Computed values

Compound; Symmetry; Theory; Result
rhombohedral Zn3Pb2STe4; R3m; PET-MAD-S 1.6 (machine-learned potential); "unit cell volume (hexagonal axes) 977.5 Å³; number of formula units Z 3; volume per atom 32.58 Å³"
tetragonal ZnAgHf; P4/nmm; r2SCAN; "conventional cell volume 106.5 Å³; number of formula units Z 2"
orthorhombic GaPO4; C2221; r2SCAN; "unit cell volume 335.0 Å³; number of atoms in the cell 24; volume per atom 13.96 Å³"
trigonal In5Au3Ag3Pt; P3m1; N12; "volume of the conventional unit cell (12 atoms) 257.7 Å³; volume per atom 21.47 Å³"
HfSSe; P3m1; LDA; "unit cell volume 264.5 Å³; number of formula units Z 4; volume per atom 22.04 Å³"
monoclinic C6H8N2O2; P21/c; BEEF-vdW; "cell volume 349.2 Å³; number of formula units Z 2"
tetragonal BSi2Sb; I-42d; r2SCAN; "unit cell volume 296.4 Å³; number of formula units Z 4"
orthorhombic In3B2AlSb6; C222; PBEsol; "unit cell volume 655.6 Å³; number of formula units Z 2"
orthorhombic In4IrCoSr2; Amm2; PET-OMat-S (machine-learned potential); "unit cell volume 391.1 Å³; number of atoms in the cell 16; volume per atom 24.45 Å³"
hexagonal CuHfGe; P-6m2; HSE06; "unit cell volume (Z = 1) 47.90 Å³; volume per atom 15.97 Å³"
orthorhombic Al4BaS7; Pmn21; r2SCAN; "volume of the unit cell 552.2 Å³; number of formula units Z 2; volume per atom 23.01 Å³"
monoclinic Zn4ScNaN4; P2/m; PET-OMAD-S (machine-learned potential); "unit cell volume 112.4 Å³; number of atoms in the cell 10"
rhombohedral B4PAs2Sb; R3m; GFN1-xTB (tight binding); "unit cell volume (hexagonal axes) 326.4 Å³; number of formula units Z 3; volume per atom 13.60 Å³"
orthorhombic PtLaGe; Fdd2; BEEF-vdW; "conventional cell volume 566.7 Å³; number of formula units Z 8"
tetragonal Ru2GeZn; P4/mmm; r2SCAN; "unit cell volume (Z = 1) 53.83 Å³; volume per atom 13.46 Å³"
AgCuAl; I4mm; HSEsol; unit cell volume (6 atoms) 84.96 Å³
trigonal AlFe2Sb; P-3m1; r²SCAN+rVV10; cell volume (48 atoms) 811.7 Å³
rhombohedral IrRbF6; R-3m; SevenNet-0 (machine-learned potential); "cell volume (hexagonal axes) 418.0 Å³; number of formula units Z 3"
hexagonal PtCo6Ni; P-6m2; PBEsol; "unit cell volume 88.35 Å³; number of atoms in the cell 8; volume per atom 11.04 Å³"
cubic WAgKCl6; F-43m; WC; "unit cell volume 844.0 Å³; number of atoms in the cell 36"
β-GaSe; P63/mmc; PBE+D3(BJ); "conventional cell volume (8 atoms) 196.2 Å³; volume per atom 24.53 Å³"
trigonal PuScHgO6; P-31c; r2SCAN; "unit cell volume 248.0 Å³; number of formula units Z 2"
hexagonal Ga3AlAg6Sr2; P-6m2; HSE06; "unit cell volume 254.2 Å³; number of atoms in the cell 12"
ferrotapiolite (Ta2FeO6); -; PBEsol; "unit cell volume 206.0 Å³; number of atoms in the cell 18"